Calculated properties

Fm-3m MgO(100) on I4/mmm WSi2(001) by r2SCAN+rVV10 (remark: an idealized interface; this method failed its lab check) -> inverse interfacial capacitance density including ionic relaxation 0.2 m²/F, relaxed-ion interfacial contribution to the equivalent oxide thickness 0.1 Å
P4/nmm LaOBr(001) on Fm-3m Au(100) by r2SCAN+rVV10 (remark: an idealized interface; this method failed its lab check) -> inverse interfacial capacitance density including ionic relaxation 2.8 m²/F, relaxed-ion interfacial contribution to the equivalent oxide thickness 1.0 Å
R-3c Ga2O3(0001) on P63/mmc Co(0001) by r2SCAN+rVV10 (remark: an idealized interface; this method failed its lab check) -> inverse interfacial capacitance density including ionic relaxation -1.7 m²/F, relaxed-ion interfacial contribution to the equivalent oxide thickness -0.6 Å
AlF₃(10-14)/Pt(110) by r2SCAN+rVV10 (remark: an idealized interface; this method failed its lab check) -> inverse interfacial capacitance density including ionic relaxation -3.7 m²/F, relaxed-ion interfacial contribution to the equivalent oxide thickness -1.3 Å